DFT results

[DFT (LDA)] MgNiP (I4/mmm, #139): unit cell volume (Z = 4) = 161.5 Å³
[DFT-PBEsol] Ba2CoVO6 (Fm-3m) (remark: doubtful: the run may have ended in a false, metastable or unconverged electronic or spin state): unit cell volume (40 atoms) = 477.2 Å³